Mo$_{0.58}$Ti$_{0.16}$P$_{0.14}$Nb$_{0.12}$ glass was studied in r2SCAN (remark: a learned potential made the glass), where its vibrational entropy at 300 K equals 3.70 k_B per atom and its zero-point energy equals 35.9 meV/atom.